{"formula": "orthorhombic TiMoRuPt", "sg": "No. 47", "xc": "GGA-PBEsol", "lowest optical phonon at the zone centre (negative if imaginary) [cm⁻¹]": 114.0}
{"formula": "Hf2Mn", "sg": "I4/mmm", "xc": "AM05", "lowest optical phonon at the zone centre (negative if imaginary) [cm⁻¹]": 83.70}